DFT results

* hexagonal CsYS2 (P6_3/mmc): DFT-r2SCAN lowest optical phonon at the zone centre (negative if imaginary) 44.84 cm⁻¹, mean lattice thermal conductivity at 300 K 3.816 W/(m K), lattice thermal conductivity across the c axis at 300 K 4.409 W/(m K), lattice thermal conductivity along the c axis at 300 K 2.631 W/(m K), mean lattice thermal conductivity at 300 K with a single isotope of each element 3.825 W/(m K)
* orthorhombic MgTe2O5(110)/hexagonal InN(11-20), fit 2: r2SCAN+rVV10 with HSE06 band edges valence offset (film less substrate) 0.420 eV, conduction offset (film less substrate) 3.01 eV
* LaNbS4 (P2/c): DFT-HSE06 formation energy -1.57 eV per atom
* hexagonal Mo2GaC(0001) grown on cubic BAs(110): r2SCAN+rVV10 (remark: this method failed a lab check: work of separation) work of separation 3.45 J/m²
* tetragonal FeCoIn (I4mm): DFT-HSE06 net magnetic moment 1.62 μB per atom
* cubic WCo4Cu (F-43m): SevenNet-l3i5 (machine-learned potential) longitudinal speed of sound in a polycrystal 6.365 km/s, transverse speed of sound in a polycrystal 3.310 km/s, elastic Debye temperature 487.1 K
* trigonal W2Si3P6Se (P3m1): rev-vdW-DF2 net magnetic moment 0.00 μB per atom
* trigonal zirconium phosphite (Zr(HPO3)2) (P-3), conduction electrons: HSE06+SOC Seebeck coefficient at 600 K (doping 1e+18 per cm³) -652 μV/K, Seebeck coefficient at 600 K (doping 1e+19 per cm³) -454 μV/K, Seebeck coefficient at 600 K (doping 1e+20 per cm³) -265 μV/K, Seebeck coefficient at 600 K (doping 1e+21 per cm³) -130 μV/K
* tetragonal LaZnAl3 (I4mm): DFT-r2SCAN volume 20.3 Å³ per atom
* tetragonal LaPoCl (P4/nmm): r2SCAN+rVV10 field gradient Vzz (La) -1.25 ×10²¹ V/m², field gradient's asymmetry (La) 0.00, quadrupole coupling size (La) 6.25 MHz, highest NQR line (La) 1.34 MHz, field gradient Vzz (Po) -18.2 ×10²¹ V/m², field gradient's asymmetry (Po) 0.00
* orthorhombic FeBeSi (Fdd2): DFT-r2SCAN formation energy -0.27 eV per atom
* orthorhombic KV4O10 (Cmcm), (021)-oriented surface, top layer KO2, then V: DFT-r2SCAN work function 5.49 eV
* monoclinic LaPtAu2 (C2/c): DFT-r2SCAN (remark: elastically unstable) elastic constant (C46) 33.0 GPa
* BaZnBe2O4 (P-62c): DFT-HSE06 calculated band gap 4.38 eV
* Li3SrSiO3N (P-1): an estimate of Ce³⁺'s light (r2SCAN+U ΔSCF and a learned potential's force constants, scaled to measurement) estimated energy of Ce³⁺'s 5d-4f emission 2.23 eV
* Ba2SnBiSb (Pmmn): r2SCAN+rVV10 field gradient Vzz (Ba) 3.28 ×10²¹ V/m², field gradient's asymmetry (Ba) 0.54, quadrupole coupling size (Ba) 18.7 MHz, highest NQR line (Ba) 9.81 MHz, field gradient Vzz (Sn) -29.2 ×10²¹ V/m², field gradient's asymmetry (Sn) 0.34